Computed values

formula	symmetry	system	method	remark	result
Cu3AsSe3S	Cm	electron transport	r2SCAN with spin–orbit coupling	The undoped crystal's own electrons and holes change the coefficient by 10 μV/K or more up to 10²¹ per cm³ at 300 K, up to 10²¹ at 600 K and up to 10²¹ at 900 K, and the second set's often at heavier doping and lower temperature too. Those values, of which some even have their sign reversed, hang on the overlap, and on giving electrons and holes the same relaxation time. r2SCAN can close a real gap. HSE06 gives these bands no gap	thermoelectric power (TEP) at 300 K with doping of 1e+18 per cubic centimetre 26 μV K⁻¹; thermoelectric power (TEP) at 300 K with doping of 1e+19 per cubic centimetre 26 μV K⁻¹; thermoelectric power (TEP) at 300 K with doping of 1e+20 per cubic centimetre 25 μV K⁻¹; thermoelectric power (TEP) at 300 K with doping of 1e+21 per cubic centimetre -4 μV K⁻¹
MgNb2O4	Pbcm	electron transport	HSE06 with spin–orbit coupling	-	thermoelectric power (TEP) at 300 K with doping of 1e+18 per cubic centimetre -620 μV K⁻¹; thermoelectric power (TEP) at 300 K with doping of 1e+19 per cubic centimetre -423 μV K⁻¹; thermoelectric power (TEP) at 300 K with doping of 1e+20 per cubic centimetre -238 μV K⁻¹; thermoelectric power (TEP) at 300 K with doping of 1e+21 per cubic centimetre -86 μV K⁻¹
CaBi2O4	Imma	holes in the valence band	HSE06 with spin–orbit coupling	-	thermoelectric power (TEP) at 300 K with doping of 1e+18 per cubic centimetre 612 μV K⁻¹; thermoelectric power (TEP) at 300 K with doping of 1e+19 per cubic centimetre 414 μV K⁻¹; thermoelectric power (TEP) at 300 K with doping of 1e+20 per cubic centimetre 223 μV K⁻¹; thermoelectric power (TEP) at 300 K with doping of 1e+21 per cubic centimetre 69 μV K⁻¹
pyrochlore Y2Ti2O7	-	electron transport	HSE06 with spin–orbit coupling	-	thermoelectric power (TEP) at 300 K with doping of 1e+18 per cubic centimetre -547 μV K⁻¹; thermoelectric power (TEP) at 300 K with doping of 1e+19 per cubic centimetre -350 μV K⁻¹; thermoelectric power (TEP) at 300 K with doping of 1e+20 per cubic centimetre -171 μV K⁻¹; thermoelectric power (TEP) at 300 K with doping of 1e+21 per cubic centimetre -80 μV K⁻¹
SrZnO2	P3121	electron transport	HSE06 with spin–orbit coupling	-	thermoelectric power (TEP) at 300 K with doping of 1e+18 per cubic centimetre -368 μV K⁻¹; thermoelectric power (TEP) at 300 K with doping of 1e+19 per cubic centimetre -181 μV K⁻¹; thermoelectric power (TEP) at 300 K with doping of 1e+20 per cubic centimetre -53 μV K⁻¹
DyMoB4	Pbam	holes in the valence band	DFT-HSE06	-	thermoelectric power (TEP) at 300 K with doping of 1e+18 per cubic centimetre 567 μV K⁻¹; thermoelectric power (TEP) at 300 K with doping of 1e+19 per cubic centimetre 370 μV K⁻¹; thermoelectric power (TEP) at 300 K with doping of 1e+20 per cubic centimetre 180 μV K⁻¹; thermoelectric power (TEP) at 300 K with doping of 1e+21 per cubic centimetre 28 μV K⁻¹
Y2GeO4(CO3)	P-1	electron transport	r2SCAN with spin–orbit coupling	-	thermoelectric power (TEP) at 300 K with doping of 1e+18 per cubic centimetre -439 μV K⁻¹; thermoelectric power (TEP) at 300 K with doping of 1e+19 per cubic centimetre -246 μV K⁻¹; thermoelectric power (TEP) at 300 K with doping of 1e+20 per cubic centimetre -90 μV K⁻¹; thermoelectric power (TEP) at 300 K with doping of 1e+21 per cubic centimetre -44 μV K⁻¹
KBe2(BO3)F2	R-3c	holes in the valence band	HSE06 with spin–orbit coupling	-	thermoelectric power (TEP) at 300 K with doping of 1e+18 per cubic centimetre 716 μV K⁻¹; thermoelectric power (TEP) at 300 K with doping of 1e+19 per cubic centimetre 518 μV K⁻¹; thermoelectric power (TEP) at 300 K with doping of 1e+20 per cubic centimetre 321 μV K⁻¹; thermoelectric power (TEP) at 300 K with doping of 1e+21 per cubic centimetre 131 μV K⁻¹
bertrandite Be4Si2O7(OH)2	-	electron transport	HSE06 with spin–orbit coupling	-	thermoelectric power (TEP) at 300 K with doping of 1e+18 per cubic centimetre -409 μV K⁻¹; thermoelectric power (TEP) at 300 K with doping of 1e+19 per cubic centimetre -218 μV K⁻¹; thermoelectric power (TEP) at 300 K with doping of 1e+20 per cubic centimetre -71 μV K⁻¹
ScGaO3	R-3	electron transport	HSE06 with spin–orbit coupling	-	thermoelectric power (TEP) at 300 K with doping of 1e+18 per cubic centimetre -762 μV K⁻¹; thermoelectric power (TEP) at 300 K with doping of 1e+19 per cubic centimetre -564 μV K⁻¹; thermoelectric power (TEP) at 300 K with doping of 1e+20 per cubic centimetre -367 μV K⁻¹; thermoelectric power (TEP) at 300 K with doping of 1e+21 per cubic centimetre -181 μV K⁻¹
Ba2Ge5N8	Pmn21	electrons	r2SCAN with spin–orbit coupling	-	thermoelectric power (TEP) at 300 K with doping of 1e+18 per cubic centimetre -335 μV K⁻¹; thermoelectric power (TEP) at 300 K with doping of 1e+19 per cubic centimetre -153 μV K⁻¹; thermoelectric power (TEP) at 300 K with doping of 1e+20 per cubic centimetre -43 μV K⁻¹
Cu2InAlSe4	I-4	holes in the valence band	r2SCAN with spin–orbit coupling	The undoped crystal's own electrons and holes change the coefficient by 10 μV/K or more up to 10¹⁸ per cm³ at 600 K and up to 10¹⁹ at 900 K, and the second set's often at heavier doping and lower temperature too. Those values, of which some even have their sign reversed, hang on the gap, and on giving electrons and holes the same relaxation time. r2SCAN usually makes a gap too narrow. HSE06 gives these bands a gap of 1.42 eV	thermoelectric power (TEP) at 300 K with doping of 1e+18 per cubic centimetre 592 μV K⁻¹; thermoelectric power (TEP) at 300 K with doping of 1e+19 per cubic centimetre 396 μV K⁻¹; thermoelectric power (TEP) at 300 K with doping of 1e+20 per cubic centimetre 216 μV K⁻¹; thermoelectric power (TEP) at 300 K with doping of 1e+21 per cubic centimetre 88 μV K⁻¹
MgCdSeS	R3m	holes in the valence band	r2SCAN with spin–orbit coupling	-	thermoelectric power (TEP) at 300 K with doping of 1e+18 per cubic centimetre 482 μV K⁻¹; thermoelectric power (TEP) at 300 K with doping of 1e+19 per cubic centimetre 289 μV K⁻¹; thermoelectric power (TEP) at 300 K with doping of 1e+20 per cubic centimetre 124 μV K⁻¹; thermoelectric power (TEP) at 300 K with doping of 1e+21 per cubic centimetre 50 μV K⁻¹
Cu2MgSiTeSe3	Cm	holes in the valence band	r2SCAN with spin–orbit coupling	The undoped crystal's own electrons and holes change the coefficient by 10 μV/K or more up to 10¹⁸ per cm³ at 900 K, and the second set's often at heavier doping and lower temperature too. Those values hang on the gap, and on giving electrons and holes the same relaxation time. r2SCAN usually makes a gap too narrow. HSE06 gives these bands a gap of 1.70 eV	thermoelectric power (TEP) at 300 K with doping of 1e+18 per cubic centimetre 484 μV K⁻¹; thermoelectric power (TEP) at 300 K with doping of 1e+19 per cubic centimetre 293 μV K⁻¹; thermoelectric power (TEP) at 300 K with doping of 1e+20 per cubic centimetre 147 μV K⁻¹; thermoelectric power (TEP) at 300 K with doping of 1e+21 per cubic centimetre 83 μV K⁻¹
MgCdS2	R3m	electron transport	r2SCAN with spin–orbit coupling	-	thermoelectric power (TEP) at 300 K with doping of 1e+18 per cubic centimetre -301 μV K⁻¹; thermoelectric power (TEP) at 300 K with doping of 1e+19 per cubic centimetre -127 μV K⁻¹; thermoelectric power (TEP) at 300 K with doping of 1e+20 per cubic centimetre -34 μV K⁻¹
Sn2TeSe6	C2/m	electron transport	r2SCAN with spin–orbit coupling	The undoped crystal's own electrons and holes change the coefficient by 10 μV/K or more up to 10¹⁹ per cm³ at 600 K and up to 10²⁰ at 900 K, and the second set's often at heavier doping and lower temperature too. Those values hang on the gap, and on giving electrons and holes the same relaxation time. r2SCAN usually makes a gap too narrow. HSE06 gives these bands a gap of 0.58 eV	thermoelectric power (TEP) at 300 K with doping of 1e+18 per cubic centimetre -463 μV K⁻¹; thermoelectric power (TEP) at 300 K with doping of 1e+19 per cubic centimetre -273 μV K⁻¹; thermoelectric power (TEP) at 300 K with doping of 1e+20 per cubic centimetre -116 μV K⁻¹; thermoelectric power (TEP) at 300 K with doping of 1e+21 per cubic centimetre -30 μV K⁻¹